First-principles data

We ran r2SCAN meta-GGA on Ca2PtGe3 (space group Fmmm) and found that its unit-cell volume is 1059 Å³ and its number of atoms in the cell is 48.

When Sn2Cd3SeTe4 (space group I4mm) is calculated with GGA-PBEsol, the unit-cell volume is 553.7 Å³ and the number of formula units Z is 2.

When ordered InTe0.5S0.5 (space group Ima2) is calculated with PET-MAD-S 1.6 (machine-learned potential), the unit-cell volume (16 atoms) is 480.1 Å³.

We ran GGA-PBE on ScTiSn (space group P63/mmc) and found that its unit-cell volume is 122.7 Å³, its number of atoms in the cell is 6 and its volume per atom is 20.45 Å³.

We ran r2SCAN meta-GGA on BaMg3O4 (space group P4/nmm) and found that its unit-cell volume is 203.7 Å³ and its number of formula units Z is 2.

We ran r2SCAN meta-GGA on AgTiSnS4 (space group Imma) and found that its unit-cell volume is 597.0 Å³, its number of formula units Z is 4 and its volume per atom is 21.32 Å³.

We ran AM05 on CuNiSb2 (space group P-3m1) and found that its unit-cell volume is 71.23 Å³ and its number of formula units Z is 1.

When Ag4Cd2InGa (space group Cmmm) is calculated with GGA-PBEsol, the unit-cell volume is 289.6 Å³ and the number of formula units Z is 2.